Calculations on Hf3Cu2Zn3 (P-62m) with r2SCAN meta-GGA yield a states at Fermi level with spin-orbit coupling of 0.78 per eV per atom and a cohesive energy with spin-orbit coupling of 3.95 eV/atom.

Calculations on SnGeSeTe (No. 11) (-1% strain applied along the [010] axis) with optB88-vdW yield a computed smallest direct gap of 0.538 eV.

With r2SCAN+U, we obtain for FeTi$_4$(PO$_4$)$_6$ (No. 2) (300 K) a cubic forces at classical thermal displacements percent of harmonic of 13, a four phonon percent of heat carrying phonons scattering of 17 and a tunnelling percent of conductivity of 32.

Calculations on ZrTa$_5$B$_6$ (No. 12) (-1% biaxial strain parallel to (001)) with SG4 yield a density of states within about 0.4 eV of the Fermi level of 0.207 states/eV per atom, an energy relative to the unstrained cell of 3.883 meV/atom and a mean in-plane stress, positive in tension of -5.065 GPa.